[HSE06+D3] PbSbO3Cl (R-3): conventional cell volume (hexagonal axes, Z = 6) = 689.8 Å³
[hybrid DFT (HSE06)] Si7C (Pmm2): unit cell volume (Z = 1) = 137.6 Å³
[PET-MAD-S 1.6 (machine-learned potential)] LaIn3 (Pm-3m): volume of the conventional unit cell (4 atoms) = 106.4 Å³
[DFT-PBEsol] Sc2WC2 (C2/m): unit-cell volume = 268.2 Å³, number of atoms in the cell = 20, volume per atom = 13.41 Å³
[SOGGA] TaAg5 (C2/m): conventional cell volume (12 atoms) = 197.6 Å³
[DFT (r2SCAN)] Y2ScIn3Se6 (C2/m): unit-cell volume (Z = 2) = 661.3 Å³
[r2SCAN+rVV10] SbTeS5 (P1): conventional cell volume = 407.1 Å³, number of formula units Z = 2
[DFT (r2SCAN)] CePd2Ge2 (I4/mmm): unit cell volume (10 atoms) = 190.5 Å³
[PET-OMat-S (machine-learned potential)] Na2ZnSnSe3S (Cm): unit-cell volume (Z = 2) = 457.2 Å³, volume per atom = 28.58 Å³
[MACE-MPA-0 (machine-learned potential)] LaPt2Al2 (I4/mmm): volume of the unit cell (10 atoms) = 198.4 Å³, volume per atom = 19.84 Å³
[DFT-PBE] fcc Fe (Fm-3m): cell volume = 48.63 Å³, number of atoms in the cell = 4
[vdW-DF3-opt2] LuOBr (P4/nmm): unit-cell volume (6 atoms) = 117.1 Å³
[DFT (r2SCAN)] Zr3Sc3Ru2Au4 (I4/mmm): volume of the conventional unit cell (Z = 2) = 448.8 Å³
[DFT-PBEsol] InAl4P3N2 (R3m): volume of the unit cell (hexagonal axes, Z = 3) = 509.4 Å³, volume per atom = 16.98 Å³
[revPBE] Li3TlSe3 (Pm-3m): unit cell volume (7 atoms) = 183.7 Å³, volume per atom = 26.24 Å³
[DFT (r2SCAN)] BaMg2Ag2 (I4/mmm): volume of the conventional unit cell (10 atoms) = 265.7 Å³
[DFT (r2SCAN)] V2Si2O7 (P-1): unit cell volume = 118.5 Å³, number of formula units Z = 1
[hybrid DFT (HSE06)] CaPbSO6 (P312): unit cell volume = 110.9 Å³, number of formula units Z = 1
[r2SCAN+U] FeGaF6 (R-3): cell volume V (hexagonal axes, Z = 3) = 289.4 Å³, volume per atom = 12.06 Å³
[DFT-PBEsol] W2Co3Ir (R-3m): unit cell volume (hexagonal axes, Z = 3) = 225.9 Å³
[optB86b-vdW] Ag2Bi4O7 (Cc): unit cell volume (52 atoms) = 869.4 Å³
[hybrid DFT (HSE06)] Fe5Sn (P-3m1): unit cell volume = 82.72 Å³, number of atoms in the cell = 6
[r2SCAN+D3(BJ)-ATM] PtSeTe (P3m1): volume of the unit cell (Z = 1) = 68.38 Å³, volume per atom = 22.79 Å³
[r2SCAN+D3(BJ)] Hg3Zn3Se3STe2 (Cm): unit cell volume (24 atoms) = 644.7 Å³, volume per atom = 26.86 Å³
[r2SCAN+U] Fe2Mo2O7(SeO3)2·H2O (C2/c): volume of the unit cell = 1089 Å³, number of atoms in the cell = 88, volume per atom = 12.38 Å³
[PET-OMat-S (machine-learned potential)] δ-Ga2O3: cell volume V (Z = 16) = 834.6 Å³
[r2SCAN+rVV10] SiO(SeO3) (P21): unit cell volume = 171.2 Å³, number of formula units Z = 2
[DFT-PBEsol] Co2NiPd2Pt5Cu6 (P1): conventional cell volume = 205.6 Å³, number of atoms in the cell = 16
[DFT-PBEsol] Mg6TeSe5 (C2/m): cell volume V = 507.8 Å³, number of atoms in the cell = 24, volume per atom = 21.16 Å³
[hybrid DFT (HSE06)] Ga2Zn (C2/m): conventional cell volume (Z = 2) = 103.8 Å³
[SevenNet-l3i5 (machine-learned potential)] Co3Ir6Ag2Cu (Pm): unit cell volume (Z = 1) = 165.8 Å³
[r2SCAN+rVV10] OsCl6 (P-31m): unit cell volume (Z = 1) = 163.5 Å³